Calculated properties

[DFT (r2SCAN)] rhombohedral ordered MgSe0.5Te0.5 (R3m): cell volume V (hexagonal axes, 12 atoms) = 357.4 Å³
[DFT (r2SCAN)] cubic Be2CoPt (Fm-3m): cell volume V (Z = 4) = 160.8 Å³
[PBE+D3(BJ)] monoclinic Mo3S4Te4W (Pm): cell volume (12 atoms) = 247.9 Å³
[hybrid DFT (HSE06)] monoclinic silver tellurite (Ag2TeO3) (P21/c): volume of the unit cell = 386.6 Å³, number of formula units Z = 4
[HSE06+D3] SnICl (Pnma): unit cell volume = 357.8 Å³, number of formula units Z = 4
[MACE-MPA-0 (machine-learned potential)] SrCu2SiSe4 (I-42m): conventional cell volume (Z = 2) = 367.0 Å³
[HISS] RbAuH2I4 (I222): conventional cell volume (Z = 2) = 556.6 Å³, volume per atom = 34.79 Å³
[HSE06+D3] alpha-gallium germanium telluride: volume of the unit cell (hexagonal axes, Z = 6) = 476.8 Å³, volume per atom = 26.49 Å³